Simulation summary

HSE06 predicts that Na3Cd2FeO6 (C2/m) has a sizes of the largest moments within atomic spheres (Fe) of 2.97 μB.
HSE06 gives AlF₇Na₂V (Imma) a sizes of the largest moments within atomic spheres (V) of 2.24 μB.
HSE06 gives Bi₅S₈ (F4̄3m) a sizes of the largest moments within atomic spheres (S) of 0.13 μB.
HSE06 gives F₆GeW (R3̄) a sizes of the largest moments within atomic spheres (W) of 0.95 μB.
HSE06 gives Sr2LuIrO6 (P21/c) a sizes of the largest moments within atomic spheres (Ir) of 0.94 μB and a sizes of the largest moments within atomic spheres (O) of 0.11 μB.
HSE06 predicts that Cl₁₀Mn₃Rb₄ (I4/mmm) has a sizes of the largest moments within atomic spheres (Mn) of 4.46 μB.
HSE06 gives AcFeTcO6 (P312) a sizes of the largest moments within atomic spheres (Fe) of 4.02 μB and a sizes of the largest moments within atomic spheres (Tc) of 0.54 μB.
HSE06 gives FeMg₂MoO₆ (P1) a sizes of the largest moments within atomic spheres (Fe) of 3.35 μB.
HSE06 predicts that Mo₃O₁₂Sr₄Ti (P2/m) has a sizes of the largest moments within atomic spheres (Mo) of 0.97 μB.
HSE06 gives Br₃CeK (C2/m) a sizes of the largest moments within atomic spheres (Ce) of 1.35 μB.
HSE06 predicts that Ag₂Br₄Cu (I4̄2m) has a sizes of the largest moments within atomic spheres (Cu) of 0.57 μB.
HSE06 predicts that Ba₃NiO₉RuSb (P3̄m1) has a sizes of the largest moments within atomic spheres (Ni) of 1.74 μB, a sizes of the largest moments within atomic spheres (Ru) of 1.50 μB and a sizes of the largest moments within atomic spheres (O) of 0.26 μB.
HSE06 gives Cs₂Cu₂K₄O₅ (C2/m) a sizes of the largest moments within atomic spheres (Cu) of 0.61 μB.
HSE06 gives Ag₂Cl₈Ir (C2/m) a sizes of the largest moments within atomic spheres (Ir) of 0.57 μB.
HSE06 gives C₅H₈BrCuF₂NO₂ (P2₁/m) a sizes of the largest moments within atomic spheres (Cu) of 0.80 μB.
HSE06 gives Cl₆H₂V (C2) a sizes of the largest moments within atomic spheres (V) of 0.88 μB.
HSE06 predicts that O₁₁SrV₆ (Cc) has a sizes of the largest moments within atomic spheres (V) of 1.47 μB.
HSE06 predicts that AgCu₂F₈In (I4̄) has a sizes of the largest moments within atomic spheres (Cu) of 0.82 μB.
HSE06 gives CaV5O7 (P21/m) a sizes of the largest moments within atomic spheres (V) of 2.13 μB.
HSE06 gives Tl3PaSb3S8 (R-3m) a sizes of the largest moments within atomic spheres (Pa) of 0.90 μB.
HSE06 predicts that CuMn₅O₁₆P₄ (P2₁) has a sizes of the largest moments within atomic spheres (Mn) of 4.25 μB and a sizes of the largest moments within atomic spheres (Cu) of 0.77 μB.
HSE06 predicts that Y3MoO6 (R-3) has a sizes of the largest moments within atomic spheres (Mo) of 1.79 μB.
HSE06 predicts that Sr2UNpO6 (P21/c) has a sizes of the largest moments within atomic spheres (Np) of 2.62 μB and a sizes of the largest moments within atomic spheres (U) of 1.67 μB.
HSE06 gives F₆MnTl₂V (Fm3̄m) a sizes of the largest moments within atomic spheres (Mn) of 4.28 μB and a sizes of the largest moments within atomic spheres (V) of 2.27 μB.